Computed values

Task: estimate the r²SCAN result for GaHgO5Pa (space group #15).
Answer: calculated minimum direct band gap with spin-orbit coupling 2.66 eV

Q: What does r²SCAN give for BiGaPt2Zr2 (space group #122)?
A: The calculated minimum direct band gap with spin-orbit coupling is 0.94 eV.

Q: What does r2SCAN+rVV10 give for ClCsF2Tl2 (space group #11)?
A: The calculated minimum direct band gap with spin-orbit coupling is 3.72 eV.

Q: What does r²SCAN give for Ba8Bi4O17 (space group #107)?
A: The calculated minimum direct band gap with spin-orbit coupling is 1.66 eV.

Q: What does r²SCAN give for BaO6OsRb2 (space group #148)?
A: The calculated minimum direct band gap with spin-orbit coupling is 1.32 eV.

Q: What does r2SCAN+rVV10 give for Cl3I4Nb3Se (space group #156)?
A: The calculated minimum direct band gap with spin-orbit coupling is 0.95 eV.

Task: estimate the r²SCAN result for ordered Hg0.25Zn0.75S (space group #215).
Answer: calculated minimum direct band gap with spin-orbit coupling 1.72 eV

Q: What does r2SCAN+rVV10 give for K2NaInI4 (space group P2/m)?
A: The calculated minimum direct band gap with spin-orbit coupling is 3.06 eV.

Q: What does r2SCAN+rVV10 give for CaMg5Sb4 (space group #164)?
A: The calculated minimum direct band gap with spin-orbit coupling is 1.70 eV.

Q: What does r²SCAN give for HgO2Sr (space group #166)?
A: The calculated minimum direct band gap with spin-orbit coupling is 3.22 eV.

Task: estimate the r2SCAN+rVV10 result for Cs2Mg2Po3 (space group #12).
Answer: calculated minimum direct band gap with spin-orbit coupling 1.02 eV

Q: What does r²SCAN give for Na4MgTeO6 (space group C2)?
A: The calculated minimum direct band gap with spin-orbit coupling is 3.68 eV.

Task: estimate the r2SCAN+rVV10 result for RbBaSb (space group P63/mmc).
Answer: calculated minimum direct band gap with spin-orbit coupling 1.00 eV